crystal & functional & remark & result \\
\hline
P63/mmc PdTe(10-10) on Fm-3m CrN(100) & r2SCAN+rVV10 & this method failed a lab check: work of separation & work of separation 0.78 J/m² \\
I-42d AgInS2(110) on I-42d CdSnP2(110) & r2SCAN+rVV10 & - & work of separation 1.38 J/m²; shortest distance across 2.44 Å; interface dipole 0.30 eV \\
tetragonal germanium dioxide (100)/arsenic telluride (001) junction & r2SCAN+rVV10 & - & work of separation 0.216 J/m²; shortest distance across 2.93 Å; interface dipole 0.614 eV \\
Li$_{2}$AgSb(100)/calcium sulfide (100) junction & r2SCAN+rVV10 & - & work of separation 0.83 J/m²; shortest distance across 2.30 Å; interface dipole 0.63 eV \\
I4/mmm SrO2(001) on R-3m CaGa2As2(10-14) & r2SCAN+rVV10 & - & work of separation 0.898 J/m²; shortest distance across 1.79 Å; interface dipole -0.0864 eV \\
niobium ditelluride (20$\bar{1}$)/zirconium(0001) junction & r2SCAN+rVV10 & - & work of separation 2.00 J/m²; shortest distance across 2.82 Å; contact potential 0.66 eV \\
LiPb(10$\bar{1}$1)/ZrRh$_{3}$(100) junction & r2SCAN+rVV10 & - & work of separation 2.78 J/m²; shortest distance across 2.61 Å; contact potential -0.73 eV \\
Ibam Ba2ZnBi2(110) on I-42d CuInSe2(101) & r2SCAN+rVV10 & - & work of separation 0.802 J/m²; shortest distance across 2.76 Å; interface dipole -2.75 eV \\
Pm-3m YAg(111) on Fd-3m Si(111) & r2SCAN+rVV10 & this method failed a lab check: work of separation & work of separation 2.75 J/m² \\
indium(101)/InGaAs$_{2}$(112) [zincblende (110)] junction & r2SCAN+rVV10 & this method failed a lab check: work of separation & work of separation 0.72 J/m² \\
F-43m ErAuSn(110) on P42/mnm SnO2(100) & r2SCAN+rVV10 & - & work of separation 2.15 J/m²; shortest distance across 2.09 Å; interface dipole -1.68 eV \\
rhombohedral alumina(0001)/erbium oxyselenide (0001) junction & r2SCAN+rVV10 & - & work of separation 1.24 J/m²; shortest distance across 1.80 Å; interface dipole 0.265 eV \\
Hf$_{3}$Al$_{3}$C$_{5}$(0001)/nickel monosilicide (111) junction & r2SCAN+rVV10 & - & work of separation 3.54 J/m²; shortest distance across 2.14 Å; contact potential -1.22 eV \\
Mg(0001) on AlN(10−10) (wurtzite structure) & r2SCAN+rVV10 & this method failed its lab check & work of separation 1.54 J/m²; work of adhesion (at most twice the metal's surface energy) 1.33 J/m²; contact angle 0 degrees \\
ruthenium(0001) on platinum silicide (011) & r2SCAN+rVV10 & this method failed its lab check & work of separation 3.75 J/m²; work of adhesion (at most twice the metal's surface energy) 3.75 J/m²; contact angle 81 degrees \\
Ru$_{4}$Si$_{3}$(001)/zirconium dodecaboride (100) junction & r2SCAN+rVV10 & - & work of separation 3.43 J/m²; shortest distance across 1.98 Å; contact potential -0.32 eV \\
Ag$_{3}$Sn(021)/barium magnesium tungstate (111) junction & r2SCAN+rVV10 & this method failed a lab check: work of separation & work of separation 0.95 J/m² \\
GaO$_{2}$H(100)/RbNdSe$_{2}$(10$\bar{1}$4) junction & r2SCAN+rVV10 & - & work of separation 0.621 J/m²; shortest distance across 2.49 Å; interface dipole 0.528 eV \\
hexagonal yttrium disilicide (10$\bar{1}$1)/ZrNi$_{3}$(10$\bar{1}$0) junction & r2SCAN+rVV10 & - & work of separation 3.34 J/m²; shortest distance across 2.30 Å; contact potential -0.76 eV \\
indium(110)/ErMg(100) junction & r2SCAN+rVV10 & - & work of separation 2.34 J/m²; shortest distance across 3.03 Å; contact potential 0.984 eV \\
zirconium(0001)/lithium antimonide (111) junction & r2SCAN+rVV10 & this method failed a lab check: work of separation & work of separation 1.50 J/m² \\
palladium(111)/titanium monoselenide (10$\bar{1}$0) junction & r2SCAN+rVV10 & - & work of separation 2.68 J/m²; shortest distance across 2.36 Å; contact potential 1.32 eV \\
I-42d ZnSnP2(110) on P-4m2 InGaAs2(112) [zincblende (110)], fit 2 & r2SCAN+rVV10 & - & work of separation 1.65 J/m²; shortest distance across 2.38 Å; interface dipole 0.19 eV \\
Cu$_{2}$ZnGeTe$_{4}$(001)/indium nitride (11$\bar{2}$0) junction & r2SCAN+rVV10 & - & work of separation 1.34 J/m²; shortest distance across 1.85 Å \\
potassium(110) on lanthanum scandate (100) & r2SCAN+rVV10 & this method failed a lab check: a work of adhesion's change between two substrates & work of separation 0.48 J/m²; work of adhesion (at most twice the metal's surface energy) 0.26 J/m²; contact angle 0 degrees \\
nickel monoaluminide (110)/manganese aluminum (001) junction & r2SCAN+rVV10 & - & work of separation 3.24 J/m²; shortest distance across 2.40 Å; contact potential 1.03 eV \\
PtIn$_{2}$(111)/zinc selenide (111)B junction, lattice match 3 & r2SCAN+rVV10 & this method failed a lab check: work of separation & work of separation 1.05 J/m² \\
indium oxide (110)/Ba$_{3}$As$_{14}$(010) junction & r2SCAN+rVV10 & - & work of separation 0.80 J/m²; shortest distance across 2.55 Å; interface dipole -0.98 eV \\
sodium fluoride (100)/silver thiophosphate (100) junction & r2SCAN+rVV10 & - & work of separation 0.237 J/m²; shortest distance across 2.35 Å; interface dipole -1.14 eV \\
R-3m KPrS2(10-14) on I-42d CuInSe2(110) & r2SCAN+rVV10 & - & work of separation 0.546 J/m²; shortest distance across 2.20 Å; interface dipole -1.25 eV \\
strontium fluoride (110)/holmium oxide (110) junction & r2SCAN+rVV10 & - & work of separation 1.07 J/m²; shortest distance across 2.21 Å; interface dipole -0.42 eV \\
Y$_{2}$BiO$_{2}$(101)/dysprosium oxide (110) junction & r2SCAN+rVV10 & this method failed a lab check: work of separation & work of separation 1.79 J/m² \\